* Pb₃HfSn₂O₉ in P4/mmm: SevenNet-l3i5 (machine-learned potential) unit-cell volume (15 atoms) 212.1 Å³, volume per atom 14.14 Å³
* Sc₃Au₂Ga₃ in P6̄2m: r2SCAN meta-GGA unit-cell volume 151.5 Å³, number of formula units Z 1
* gallium(III) nitride (GaN) in P6₃/mmc: DFT-LDA unit-cell volume 59.39 Å³, number of formula units Z 2
* Cu₂CdSnO₄ in P4mm: rVV10 unit-cell volume (8 atoms) 116.6 Å³
* Ca₅TeSe₄ in Immm: BLYP unit-cell volume 577.7 Å³, number of formula units Z 2
* La2IrB2 in Immm: DFT (PBEsol) unit-cell volume 231.9 Å³, number of atoms in the cell 10
* Ge₃SiO₈ in Pmmm: r2SCAN meta-GGA unit-cell volume 107.0 Å³, number of formula units Z 1
* MnCoP in P6̄2m: SevenNet-l3i5 (machine-learned potential) unit-cell volume (Z = 3) 101.4 Å³
* Hf₃CuAl₃Si₂ in P6̄2m: r2SCAN meta-GGA unit-cell volume (Z = 1) 144.9 Å³
* rhombohedral bismuth iodide in R3̄: vdW-DF3-opt2 unit-cell volume (hexagonal axes, Z = 6) 1012 Å³, volume per atom 42.17 Å³
* CoSbO₄ in P2/c: r2SCAN+U unit-cell volume (12 atoms) 120.1 Å³
* MgZnO2 in P4mm: PET-OMAD-S (machine-learned potential) unit-cell volume 114.6 Å³, number of formula units Z 3